When Zr<sub>2</sub>TiN<sub>4</sub> (Pbam, no. 55) is calculated with r2SCAN, the total magnetic moment per formula unit is 0.00 μB. When ZrNbFe<sub>3</sub>Co (R3m, no. 160) is calculated with r2SCAN, the magnetic moment is 7.49 μB per formula unit. We ran r2SCAN on Sc<sub>2</sub>Fe<sub>3</sub>Ir (R-3m, no. 166) and found that its magnetic moment is 6.59 μB per formula unit. When TaV3Ru6 (P21/m) is calculated with r2SCAN, the magnetic moment per formula unit is 0.00 μB.